First-principles data

PBE predicts that HfZr3Al2C2 [P3m1] has a unit cell volume (8 atoms) of 138.4 Å³.